Simulation summary

Ag₅Se₆Sr₂Y (C2/m); HSE06, with r²SCAN's spin-orbit correction; computed band gap in the photodiode: 1.94 eV
In₅La₃O₁₂ (Ia3̄d), wavelength: 213, thickness: 1200, diameter: 40, bias: 3, gap: HSE06, bands: semilocal, shift: 0.72; HSE06, with r²SCAN's spin-orbit correction and a shift set by hand (remark: with an input set by hand); computed band gap in the photodiode: 4.41 eV
Zn2VN3 (Cmc21); HSE06, without spin-orbit coupling; computed band gap in the photodiode: 2.35 eV
defect chalcopyrite cadmium indium telluride; HSE06, with r²SCAN's spin-orbit correction; computed band gap in the photodiode: 1.40 eV